formula	symmetry	system	theory	local magnetic moment of the topmost Mn atoms [μB]
AgMnS2	C2/m	(110) surface, ending in S over AgMn	r²SCAN	3.61